Q: What does r2SCAN with spin–orbit coupling give for Au5 O2 Rb7 in Immm (remark: The undoped crystal's own electrons and holes change the coefficient by 10 μV/K or more up to 10¹⁸ per cm³ at 600 K and up to 10²⁰ at 900 K, and the second set's often at heavier doping and lower temperature too. Those values, of which some even have their sign reversed, hang on the gap, and on giving electrons and holes the same relaxation time. r2SCAN usually makes a gap too narrow)?
A: The thermoelectric power of the undoped crystal at 600 K with density-of-states scattering is -591 μV/K and the thermoelectric power of the undoped crystal at 900 K with density-of-states scattering is -396 μV/K.

Q: What does HSE06 with spin–orbit coupling give for Al1 As2 Na3 in Ibam?
A: The thermoelectric power of the undoped crystal at 900 K with density-of-states scattering is -860 μV/K.

Q: What does HSE06 with spin–orbit coupling give for Ca4 Ge1 P4 in P4_2/nmc?
A: The thermoelectric power of the undoped crystal at 600 K with density-of-states scattering is -624 μV/K and the thermoelectric power of the undoped crystal at 900 K with density-of-states scattering is -449 μV/K.

Q: What does r2SCAN with spin–orbit coupling give for Cd1 Mg1 P4 Si2 in I-4?
A: The thermoelectric power of the undoped crystal at 900 K with density-of-states scattering is -933 μV/K.

Task: estimate the r2SCAN with spin–orbit coupling result for Ba4 O3 in P-43m (remark: The undoped crystal's own electrons and holes change the coefficient by 10 μV/K or more up to 10¹⁸ per cm³ at 300 K, up to 10¹⁹ at 600 K and up to 10²⁰ at 900 K, and the second set's often at heavier doping and lower temperature too. Those values, of which some even have their sign reversed, hang on the gap, and on giving electrons and holes the same relaxation time. r2SCAN usually makes a gap too narrow. HSE06 gives these bands a gap of 0.46 eV).
Answer: thermoelectric power of the undoped crystal at 300 K with density-of-states scattering 32 μV/K, thermoelectric power of the undoped crystal at 600 K with density-of-states scattering -2 μV/K and thermoelectric power of the undoped crystal at 900 K with density-of-states scattering -2 μV/K

Q: What does DFT-HSE06 give for NaCl-type praseodymium monobismuthide?
A: The thermoelectric power of the undoped crystal at 300 K with density-of-states scattering is 1 μV/K, the thermoelectric power of the undoped crystal at 600 K with density-of-states scattering is 2 μV/K and the thermoelectric power of the undoped crystal at 900 K with density-of-states scattering is 1 μV/K.

Task: estimate the r2SCAN with spin–orbit coupling result for Ba2SrCaSb2O in Immm (remark: The undoped crystal's own electrons and holes change the coefficient by 10 μV/K or more up to 10¹⁹ per cm³ at 900 K, and the second set's often at heavier doping and lower temperature too. Those values hang on the gap, and on giving electrons and holes the same relaxation time. r2SCAN usually makes a gap too narrow. HSE06 gives these bands a gap of 0.76 eV).
Answer: thermoelectric power of the undoped crystal at 300 K with density-of-states scattering -349 μV/K, thermoelectric power of the undoped crystal at 600 K with density-of-states scattering -220 μV/K and thermoelectric power of the undoped crystal at 900 K with density-of-states scattering -164 μV/K

Task: estimate the r2SCAN with spin–orbit coupling result for Ba4Te3Se in Cmmm.
Answer: thermoelectric power of the undoped crystal at 900 K with density-of-states scattering -499 μV/K